Simulation summary

Ag(111) deposited on Ag₂BaGeS₄(110), lattice match 3 / r²SCAN+rVV10 / minimum atom–atom distance between film and substrate 2.56 Å / potential step due to the interface dipole 0.367 eV
LaAgZnSb2 (P3m1) / SOGGA / frequency of the lowest Γ-point optical mode (negative values denote imaginary frequencies) 39.37 cm^-1
tetragonal Ba₂MgAg₄Zn₃ (P4̄m2) / r2SCAN / bare intraband plasma frequency ħω_p 4.65 eV / unscreened plasma energy (minimum over polarisation directions) 4.21 eV / lowest volume plasmon energy Ep 8.21 eV / negative of the ratio of the real to the imaginary part of the permittivity at 633 nm 0.97 / solar absorptance at zero transmittance 27 % / visible light transmission (VLT) through a 10 nm film 34 %
hexagonal Ce(HSO₄)₃ (P6₃) / r²SCAN+U / dNN(H–O) 0.98 Å / dNN(S–O) 1.45 Å / dNN(Ce–O) 2.46 Å
monoclinic Os₈Al₄Ge₃Si₆ (C2/c) / r2SCAN / bulk elastic modulus 218 GPa
ZnSnF6 (R-3) / the RPA on formation and cohesion (on r²SCAN's orbitals) / RPA atomization energy per atom 3.71 eV/atom
tetragonal ZrSiTe (P4/nmm) / r²SCAN+rVV10 / monolayer strain on release from the crystal -0.5 % / bulk layer spacing d 9.88 Å / shortest distance between atoms in adjacent layers 3.92 Å
monoclinic BiAsSe₃ (P2₁/m) / r²SCAN + SOC (remark: The undoped crystal's own electrons and holes change the coefficient by 10 μV/K or more up to 10¹⁸ per cm³ at 300 K, up to 10¹⁹ at 600 K and up to 10²⁰ at 900 K, and the second set's often at heavier doping and lower temperature too. Those values hang on the gap, and on giving electrons and holes the same relaxation time. r2SCAN usually makes a gap too narrow. HSE06 gives these bands a gap of 0.30 eV) / undoped Seebeck coefficient at 300 K 31 μV/K / undoped Seebeck coefficient at 600 K 41 μV/K
rhombohedral KCePo₂ (R3̄m) / r²SCAN+rVV10 / total magnetic moment per atom 0.00 μ_B/atom
tetragonal Ho₂ZnSb₄ (P4̄m2), (110) slab / r2SCAN / surface energy γ 0.65 J m-2
tetragonal RbInTe₂ (I4/mcm) / r²SCAN+rVV10 / effective mass of electrons 0.32 m_0
monoclinic CdSb₂F₈ (C2/c), carriers: electrons / HSE06 with spin-orbit coupling where it matters, over all directions / effective mass of electrons 0.94 m_0